EuRh2As2 (I4/mmm) / PBEsol / unit cell volume (Z = 2) 179.4 Å³
tetragonal Mo₅Si₃ / PBE0 / unit cell volume (Z = 4) 448.6 Å³ / volume per atom 14.02 Å³
LuGaO3 (C2/m) / HSE06 / unit cell volume (Z = 4) 260.8 Å³ / volume per atom 13.04 Å³
Ga₂PAs (P3m1) / PBE / unit cell volume 90.39 Å³ / number of formula units Z 1
Nb3W2Mo2 (R-3m) / HSE06 / unit cell volume (hexagonal axes) 343.6 Å³ / number of formula units Z 3 / volume per atom 16.36 Å³
ZrHf2CN2 (Imm2) / PET-OMat-S (machine-learned potential) / volume of the conventional unit cell 145.6 Å³ / number of atoms in the cell 12
manganese lead arsenide MnPbAs (P4/nmm) / PBE / unit cell volume 132.3 Å³ / number of atoms in the cell 6 / volume per atom 22.05 Å³
Cs4Li4SeS3 (Cm) / r2SCAN / unit cell volume 869.3 Å³ / number of atoms in the cell 24
lead telluride PbTe₂ (I4/mcm) / N12 / conventional cell volume 390.6 Å³ / number of atoms in the cell 12 / volume per atom 32.55 Å³
LaCdAsI2 (R3m) / r²SCAN+rVV10 / unit cell volume (hexagonal axes, 15 atoms) 531.5 Å³
Cu2NF (P-4m2) / PBEsol / cell volume 45.83 Å³ / number of formula units Z 1
Fe₃CoPt₂Ni₆ intermetallic (Pm) / MACE-MPA-0 (machine-learned potential) / conventional cell volume 145.2 Å³ / number of atoms in the cell 12